DFT results

Sc5PS4 (Immm) by r2SCAN -> enthalpy of formation -2.1 eV atom⁻¹
Rh3Sn (Pm-3m) by TPSS -> enthalpy of formation -0.3 eV atom⁻¹
K2AlF6 (P-3m1) by WC -> enthalpy of formation -2.9 eV atom⁻¹
Ba2ZnCd3Al2Si2 (C2) by r2SCAN+D3(BJ) -> enthalpy of formation -0.3 eV atom⁻¹